Simulation summary

When tetragonal Cd<sub>2</sub>OTe [I-42d, #122] (T = 300 K) is calculated with r²SCAN, the median mean free path of heat carriers is 47 nm, the median v<sub>g</sub> (heat carriers) is 1.5 km s⁻¹ and the median lifetime of heat-carrying phonons is 28 ps.
When rhombohedral ScMg<sub>3</sub>N<sub>3</sub> [R-3m, #166] is calculated with r²SCAN, the crystal density is 3.14 g/cm^3, the E<sub>hull</sub> (compound itself excluded from the hull) is 93 meV atom⁻¹ and the cohesive energy (E<sub>coh</sub>) is 4.55 eV atom⁻¹.
When monoclinic C<sub>14</sub>H<sub>15</sub>NO<sub>5</sub>S [Cc, #9] is calculated with r2SCAN+rVV10, the electron effective mass m* along a direction tilted 2° from the reciprocal axis a* is 9.0 m0 and the electron effective mass m<sub>e</sub>* at 2° from c is 33 m0.
When tetragonal Ni<sub>4</sub>ZrAs<sub>2</sub> [P4<sub>2</sub>/mnm, #136] is calculated with r²SCAN, the bulk modulus B is 187 GPa.